Mg₆Ga₁₀Al [P3̄1m]; r2SCAN; Ga–Ga nearest-neighbor distance: 2.77 Å; shortest Mg–Ga bond length: 2.79 Å; shortest Ga–Al bond length: 2.89 Å
Pt2TiS6 [C2/m]; r²SCAN+rVV10; shortest Pt–S bond length: 2.37 Å; shortest Ti–S bond length: 2.44 Å
ZrBi3 [Cmcm]; r²SCAN+rVV10; shortest Zr–Bi bond length: 3.05 Å; Bi–Bi nearest-neighbor distance: 3.07 Å
CrHP2O7·7H2O [P-1]; r²SCAN+U+rVV10; shortest H–O bond length: 0.98 Å; shortest P–O bond length: 1.50 Å; shortest Cr–O bond length: 1.96 Å
Na₂Pb₂O₃ [C2/m]; r²SCAN+rVV10; shortest Pb–O bond length: 2.23 Å; shortest Na–O bond length: 2.33 Å
Ca2CuO2F2 [I4/mmm]; r²SCAN+U; shortest Cu–O bond length: 1.92 Å; shortest Ca–F bond length: 2.35 Å
Ag3Zn2Ga4 [P3m1]; r2SCAN; shortest Zn–Ga bond length: 2.46 Å; shortest Ag–Zn bond length: 2.71 Å; Ga–Ga nearest-neighbor distance: 2.74 Å; shortest Ag–Ga bond length: 2.79 Å
Ca₂NiH₄ [C2/c]; r2SCAN; shortest Ni–H bond length: 1.57 Å; shortest Ca–H bond length: 2.34 Å
Au₅In₄ [C2/m]; r2SCAN; Au–Au nearest-neighbor distance: 2.71 Å; shortest Au–In bond length: 2.77 Å
Tl₃Mn₂Cl₂F₅ [I4/mmm]; r²SCAN+U+rVV10; shortest Mn–F bond length: 2.08 Å; shortest Mn–Cl bond length: 2.56 Å; shortest Tl–F bond length: 2.96 Å
SrAgZn [Pnma]; r2SCAN; shortest Ag–Zn bond length: 2.74 Å; shortest Sr–Ag bond length: 3.26 Å
Ti2GeSi3 [Pmmn]; r2SCAN; shortest Ge–Si bond length: 2.46 Å; Si–Si nearest-neighbor distance: 2.52 Å; shortest Ti–Si bond length: 2.59 Å; shortest Ti–Ge bond length: 2.61 Å
Pd₆AlSn₂ [P6̄2m]; r2SCAN; shortest Pd–Al bond length: 2.48 Å; shortest Pd–Sn bond length: 2.66 Å
AgInTeS [Cc]; r²SCAN+rVV10; shortest In–S bond length: 2.50 Å; shortest Ag–S bond length: 2.52 Å; shortest In–Te bond length: 2.78 Å
Pd₂CuGa [I4/mmm]; r2SCAN; shortest Pd–Cu bond length: 2.63 Å; shortest Pd–Ga bond length: 2.63 Å
Ca₁₃Ga₁₄ [C2/m]; r2SCAN; Ga–Ga nearest-neighbor distance: 2.56 Å; shortest Ca–Ga bond length: 3.03 Å
K2CuCl3 [Pnma]; r²SCAN+rVV10; shortest Cu–Cl bond length: 2.32 Å; shortest K–Cl bond length: 3.09 Å
K₄RuH₆ [R3̄c]; r2SCAN; shortest Ru–H bond length: 1.76 Å; shortest K–H bond length: 2.64 Å
TmIn₃ [Pm3̄m]; r2SCAN; shortest Tm–In bond length: 3.23 Å
Sc₂RhPd [P4/mmm]; r2SCAN; shortest Sc–Rh bond length: 2.79 Å; shortest Sc–Pd bond length: 2.84 Å
huntite-type terbium gallium borate; r2SCAN; shortest B–O bond length: 1.37 Å; shortest Ga–O bond length: 1.93 Å; shortest Tb–O bond length: 2.34 Å
Na₄UMo₄O₁₆ [I4₁/a]; r²SCAN+U; shortest Mo–O bond length: 1.73 Å; shortest Na–O bond length: 2.34 Å; shortest U–O bond length: 2.34 Å
K₃CuZn₂F₉ [C2/m]; r2SCAN; shortest Cu–F bond length: 1.89 Å; shortest Zn–F bond length: 2.00 Å; shortest K–F bond length: 2.80 Å
Ca2MgPt2 [C2/c]; r2SCAN; shortest Mg–Pt bond length: 2.63 Å; shortest Ca–Pt bond length: 3.04 Å
β-iron tetraphosphide [C2/c]; r2SCAN; shortest Fe–P bond length: 2.18 Å; P–P nearest-neighbor distance: 2.18 Å
Nb2Ru5GaSi2 [P4/mbm]; r2SCAN; shortest Ru–Si bond length: 2.31 Å; shortest Ru–Ga bond length: 2.58 Å; shortest Nb–Si bond length: 2.68 Å
TiCo₃Ir₂Al₂ [P4̄m2]; r2SCAN; shortest Co–Al bond length: 2.52 Å; Co–Co nearest-neighbor distance: 2.52 Å; shortest Co–Ir bond length: 2.56 Å; shortest Ir–Al bond length: 2.56 Å; shortest Ti–Ir bond length: 2.57 Å
C₂₀H₂₈N₈Na₂NiO₆ [P1̄]; r²SCAN+rVV10; shortest C–H bond length: 1.08 Å; shortest C–N bond length: 1.17 Å; shortest C–O bond length: 1.24 Å; shortest Ni–O bond length: 2.01 Å; shortest Na–O bond length: 2.30 Å
RuPdAs₆ [C2/m]; r2SCAN; shortest Ru–As bond length: 2.43 Å; As–As nearest-neighbor distance: 2.48 Å; shortest Pd–As bond length: 2.49 Å
KLa₄Te₅ [Immm]; r²SCAN+rVV10; shortest La–Te bond length: 3.23 Å; shortest K–Te bond length: 3.26 Å
Sc2CoRu5B2 [P4/mbm]; r2SCAN; shortest Ru–B bond length: 2.18 Å; shortest Co–Ru bond length: 2.56 Å; shortest Sc–B bond length: 2.64 Å
Ti₆Si₂B [P6̄2m]; r2SCAN; shortest Ti–B bond length: 2.31 Å; shortest Ti–Si bond length: 2.64 Å